compound; symmetry; theory; formation enthalpy [eV per atom]
K2O6PSb; Pnma; DFT (r2SCAN); -2.2